{"formula": "a-As₄₀S₄₈Sb₁₂", "xc": "r2SCAN+D3", "remark": "a learned potential made the glass", "form. energy [eV per atom]": -0.064}